PBEsol run on Gd2CuO4 in I4/mmm, #139 finished: unit cell volume = 175.4 Å³, number of formula units Z = 2
rVV10 run on Rn in P6_3/mmc, #194 finished: unit-cell volume = 117.6 Å³, number of atoms in the cell = 2
r2SCAN run on Zr3Rh4Zn in R-3m, #166 finished: conventional cell volume (hexagonal axes, Z = 3) = 400.6 Å³
r2SCAN run on LaYRhGa in Amm2, #38 finished: cell volume = 194.0 Å³, number of atoms in the cell = 8
LDA run on Ti2SiPb in P-6m2, #187 finished: cell volume (Z = 1) = 74.99 Å³
r2SCAN run on Ta4GaC3 in P6_3/mmc, #194 finished: unit cell volume = 202.9 Å³, number of formula units Z = 2
r2SCAN run on Sc4Ru5In in R-3m, #166 finished: unit cell volume (hexagonal axes) = 489.3 Å³, number of atoms in the cell = 30, volume per atom = 16.31 Å³
r2SCAN run on ZrAg in Pm-3m finished: unit-cell volume (2 atoms) = 40.28 Å³